First-principles data

compound	space group	functional	average atomic basin volume of yttrium from Bader analysis [Å^3]	average atomic basin volume of copper from Bader analysis [Å^3]	average atomic basin volume of aluminum from Bader analysis [Å^3]
Y2Cu6Al	P-3m1	r2SCAN	15.1	16.7	13.1